orthorhombic BaC8 (Fddd) | DFT (r2SCAN) | abs. cross section per particle volume (small sphere in water, 400–700 nm) 61 μm²/μm³ | abs. cross section per particle volume (small sphere in water, 700–1350 nm) 8.6 μm²/μm³